Simulation summary

NaCa4(BO3)3 (Ama2) was studied in DFT (r2SCAN), where its unit cell volume (Z = 4) equals 784.7 Å³ and its volume per atom equals 11.54 Å³.

Within Stillinger-Weber (force field), HgCdSeTe (R3m) is found to have a unit cell volume (hexagonal axes) of 370.8 Å³ and a number of formula units Z of 3.

CaLi9Co2 (P6/mmm) was studied in DFT (PBE), where its unit cell volume equals 206.0 Å³ and its number of formula units Z equals 1.

Within GFN1-xTB (tight binding), TiO2 (P6222) is found to have a unit cell volume of 153.2 Å³ and a number of formula units Z of 3.

Within PET-OMAD-S (machine-learned potential), Ti2S3 (R-3c) is found to have a unit cell volume (hexagonal axes) of 514.3 Å³, a number of atoms in the cell of 30 and a volume per atom of 17.14 Å³.

Ni7Ti2O11 (C2/m) was studied in DFT (r2SCAN), where its unit cell volume equals 390.8 Å³ and its number of formula units Z equals 2.

Cu2Ni2MnF10 (P42/mnm) was studied in hybrid DFT (HSE06), where its unit cell volume (Z = 2) equals 349.2 Å³.

Within HISS, SrMgAg2Zn2 (P-3m1) is found to have a unit cell volume (Z = 1) of 134.7 Å³.

Within SevenNet-l3i5 (machine-learned potential), Ru6Pt6CuNi3 (Fmm2) is found to have a unit cell volume (64 atoms) of 889.5 Å³.

Ag3Ba2SrAsSb2 (Amm2) was studied in DFT (PBEsol), where its unit cell volume (Z = 2) equals 487.5 Å³.

SrAuSb (P-6m2) was studied in DFT (PBEsol), where its unit cell volume (9 atoms) equals 246.3 Å³ and its volume per atom equals 27.36 Å³.

Within SOGGA, IrNi5Cu4 (P4/mmm) is found to have a unit cell volume (Z = 1) of 110.7 Å³ and a volume per atom of 11.07 Å³.

Within DFT (PBEsol), GdRhGa (Cmcm) is found to have a unit cell volume of 226.3 Å³ and a number of atoms in the cell of 12.

TbZrVO6 (P2/c) was studied in DFT (r2SCAN), where its unit cell volume equals 432.0 Å³ and its number of atoms in the cell equals 36.

α-Pt2Si was studied in SCAN, where its unit cell volume (Z = 2) equals 90.24 Å³.

Within r2SCAN+rVV10, α-Fe is found to have a unit cell volume of 23.25 Å³ and a number of atoms in the cell of 2.

iron pyrite (FeS2) was studied in MACE-MPA-0 (machine-learned potential), where its unit cell volume (12 atoms) equals 159.0 Å³.

LiCm2IrO6 (P21/c) was studied in DFT (r2SCAN), where its unit cell volume equals 237.4 Å³ and its number of atoms in the cell equals 20.

Within DFT (PBEsol), Hf4ZrRh (P4/mmm) is found to have a unit cell volume of 120.7 Å³ and a number of atoms in the cell of 6.

ZrO2 (P42/nmc) was studied in SevenNet-0+D3(BJ) (machine-learned potential), where its unit cell volume (Z = 2) equals 68.83 Å³.

Within rev-vdW-DF2, zincblende Si0.5Ge0.5 is found to have a unit cell volume of 176.2 Å³ and a number of atoms in the cell of 8.

LaIrZn (P-6m2) was studied in r2SCAN+SOC, where its unit cell volume (Z = 1) equals 65.99 Å³.

Within DFT (PBE), Ti2V2Ru3Co5 (P63/mmc) is found to have a unit cell volume of 319.4 Å³, a number of atoms in the cell of 24 and a volume per atom of 13.31 Å³.

Ti3Mo2Cu5 (P3m1) was studied in DFT (r2SCAN), where its unit cell volume equals 141.6 Å³, its number of formula units Z equals 1 and its volume per atom equals 14.16 Å³.